Calculations on ordered Ta0.5Nb0.5N (P4/mmm) with PBEsol yield a cell volume of 41.96 Å³ and a number of atoms in the cell of 4.

Calculations on HfTi3N4 (C2/m) with GFN1-xTB (tight binding) yield a volume of the conventional unit cell of 302.2 Å³ and a number of formula units Z of 4.

With PBEsol, we obtain for RaPbTeO6 (P312) a volume of the unit cell (Z = 1) of 154.4 Å³.

Calculations on NaInSiO4 (I-4) with r2SCAN yield a unit cell volume (Z = 2) of 211.5 Å³.

Calculations on Cu5Fe (Cmmm) with HSE06 yield a volume of the unit cell (12 atoms) of 148.5 Å³.

Calculations on SrSn2Se4 (Fdd2) with vdW-DF-cx (remark: it relaxed far from the starting structure) yield a cell volume (224 atoms) of 6500 Å³.

Calculations on MnRh2In (R-3m) with r2SCAN yield a unit-cell volume (hexagonal axes) of 183.2 Å³ and a number of atoms in the cell of 12.

With EAM (force field), we obtain for Zr2Ag (I4/mmm) (remark: doubtful: it relaxed to a cell whose proportions differ from the given one's by over 8%) a volume of the unit cell of 128.4 Å³ and a number of atoms in the cell of 6.

Calculations on TiSn2 (I4/mcm) with PBEsol yield a conventional cell volume of 257.9 Å³, a number of atoms in the cell of 12 and a volume per atom of 21.49 Å³.

With PBE, we obtain for thortveitite-type In2Ge2O7 (C2/m) a unit cell volume of 296.6 Å³ and a number of formula units Z of 2.

Calculations on wurtzite indium monobismuthide with MACE-MPA-0 (machine-learned potential) yield a unit-cell volume (Z = 2) of 157.2 Å³.

Calculations on Si2ON2 (Cmc21) with r2SCAN yield a unit-cell volume (20 atoms) of 237.4 Å³.